DFT-r2SCAN gives Sr2ScTaO6 (P21/c) (at 300 K) an ω at 50% κph accumulation of 66 cm-1 and an ω at 90% κph accumulation of 289 cm-1.
DFT-r2SCAN gives Sc2ZnGeN4 (I-4) (+1.6% (110) biaxial strain) a lowest Γ-point phonon frequency excluding acoustic modes (imaginary reported as negative) of 172.3 cm-1, an average ε∞ of 6.101 and a directionally averaged long-wavelength refractive index of 2.470.
DFT-r2SCAN predicts that Ba2Au4AlSi3 (P-4m2) has a distance between the nearest gold and aluminum atoms of 2.61 Å, a distance between the nearest gold and silicon atoms of 2.61 Å and a distance between the nearest barium and silicon atoms of 3.43 Å.
r²SCAN+U gives CrOF (P21/c) an electron effective mass m* of 4.30 m_e.
r²SCAN+rVV10 gives Ti(10-11) grown on BiOCl(001) (remark: this method failed a lab check: work of separation) an ideal work of separation (W_sep) of 1.58 J/m2.
DFT-r2SCAN predicts that Zr5BBi3 (P63/mcm) has a K0 of 108 GPa.
DFT-r2SCAN gives BaAl2Sn2 (P4/nmm) an average Bader volume of Ba of 28.4 Å^3, an average Bader volume of Al of 18.1 Å^3 and an average Bader volume of Sn of 36.8 Å^3.
DFT-HSE06 predicts that Na4PmTb3S8 (R-3m) (remark: 4f levels left out) has a computed band gap Eg of 3.14 eV.